DFT results

Within r2SCAN, NiTiP [#11] is found to have an average Ti Bader charge of 1.43 e, an average Ni Bader charge of -0.17 e and an average P Bader charge of -1.26 e.